Within r²SCAN+rVV10, WNi3 in No. 139 is found to have a density of states within about 0.2 eV of the Fermi energy of 0.638 states/eV per atom, an avg. Fermi velocity v_F of 3.283 10⁵ m/s, a direction-averaged ω_p of 4.330 eV, a free-carrier plasma energy in the ab plane of 4.970 eV, a ρ × λ (directional average) of 9.850 10⁻¹⁶ Ω m² and a ρλ perpendicular to the c-axis of 7.548 10⁻¹⁶ Ω m².
Within GGA-PBEsol, CoPd5Si3 in No. 119 is found to have a density of states within about 0.2 eV of the Fermi energy of 0.347 states/eV per atom, a G_Hill of 58.22 GPa, a Hill Young's modulus E_H of 158.2 GPa, an elastic tensor component C11 of 268.4 GPa, an elastic tensor component C12 of 159.6 GPa and an elastic tensor component C13 of 131.3 GPa.